PET-MAD-S 1.6 (machine-learned potential) run on trigonal S2SnZn (P3m1, trigonal) finished: cell volume = 92.05 Å³, number of atoms in the cell = 4
r²SCAN run on orthorhombic Ag2GeS3 (Cmc21, orthorhombic) finished: cell volume = 536.6 Å³, number of formula units Z = 4, volume per atom = 22.36 Å³
r²SCAN run on Sc2GeO5 (C2/c) finished: cell volume = 797.4 Å³, number of formula units Z = 8
HSE06 run on tetragonal N2Ti2VW (P4mm, tetragonal) finished: cell volume = 71.45 Å³, number of atoms in the cell = 6
r²SCAN run on Na2LiCu3N2 (C2/m) finished: cell volume = 233.9 Å³, number of atoms in the cell = 16
MACE-MPA-0 (machine-learned potential) run on Zn2HfSnO6 (P21/c) finished: cell volume = 230.0 Å³, number of atoms in the cell = 20
r²SCAN run on orthorhombic GeLaN3Sc4 (Cmcm, orthorhombic) finished: cell volume = 586.8 Å³, number of formula units Z = 4, volume per atom = 16.30 Å³
r²SCAN run on monoclinic BiPd5 (C2/m, monoclinic) finished: cell volume = 196.7 Å³, number of formula units Z = 2, volume per atom = 16.39 Å³
r²SCAN+U run on Sr2GaMoO6 (P21/c) finished: cell volume (Z = 2) = 242.2 Å³, volume per atom = 12.11 Å³
PBE run on trigonal HgSe2Zn (P3m1, trigonal) finished: cell volume = 108.1 Å³, number of atoms in the cell = 4, volume per atom = 27.03 Å³
r²SCAN+rVV10 run on orthorhombic C2N2O (Cmcm, orthorhombic) finished: cell volume (Z = 4) = 226.8 Å³
r²SCAN run on B2 MnNi (Pm-3m, cubic) finished: cell volume (Z = 1) = 24.91 Å³
r²SCAN+rVV10 run on trigonal Al4GaN6Sc (P3m1, trigonal) finished: cell volume = 134.0 Å³, number of formula units Z = 1
r²SCAN run on marcasite-type P2Ru (Pnnm, orthorhombic) finished: cell volume (6 atoms) = 87.48 Å³, volume per atom = 14.58 Å³
PBEsol run on BAl4PAs4 (Cm) finished: cell volume (20 atoms) = 412.0 Å³
PET-OMAD-S (machine-learned potential) run on AlPS2 (P2/c) finished: cell volume (8 atoms) = 145.5 Å³
AM05 run on orthorhombic CoP finished: cell volume (Z = 4) = 87.68 Å³
LDA run on rhombohedral C6H18B3Cl6N3Ge3 (R3c, rhombohedral) finished: cell volume (hexagonal axes, 234 atoms) = 2803 Å³
r²SCAN run on orthorhombic AlB2V2 (Cmmm, orthorhombic) finished: cell volume (Z = 2) = 102.4 Å³
r²SCAN+rVV10 run on rhombohedral InSbSn2 (R3m, rhombohedral) finished: cell volume (hexagonal axes) = 419.4 Å³, number of formula units Z = 3
PET-OMAD-S (machine-learned potential) run on La3In4Ge2 (C2/m) finished: cell volume (Z = 2) = 486.9 Å³, volume per atom = 27.05 Å³
r²SCAN run on rhombohedral MgPbPd2Tl2 (R3m, rhombohedral) finished: cell volume (hexagonal axes) = 421.2 Å³, number of formula units Z = 3, volume per atom = 23.40 Å³
PET-OMAD-S (machine-learned potential) run on TiSe2 (Fd-3m) finished: cell volume (48 atoms) = 1004 Å³
HSE06 run on orthorhombic CoCuFeGe2 (Pmma, orthorhombic) finished: cell volume (Z = 2) = 124.5 Å³
r²SCAN run on tetragonal CsKMn2P2 (P4/nmm, tetragonal) finished: cell volume = 302.5 Å³, number of formula units Z = 2
r²SCAN run on Sc2NpO6 (P321) finished: cell volume (27 atoms) = 342.4 Å³, volume per atom = 12.68 Å³
r²SCAN+rVV10 run on double perovskite AgBr6Cs2Ga finished: cell volume = 1235 Å³, number of atoms in the cell = 40
r²SCAN run on perovskite F3KZn (Pm-3m, cubic) finished: cell volume (5 atoms) = 66.25 Å³
HSE06 run on cubic InMgRhTi (F-43m, cubic) finished: cell volume (Z = 4) = 262.7 Å³
HSEsol run on tetragonal CoNi2Pt5 (I4/mmm, tetragonal) finished: cell volume (Z = 2) = 221.0 Å³
r²SCAN run on orthorhombic NdO5Ru2 (Pnma, orthorhombic) finished: cell volume (32 atoms) = 369.0 Å³
r²SCAN run on trigonal GeSbSn (P-3m1, trigonal) finished: cell volume (6 atoms) = 210.0 Å³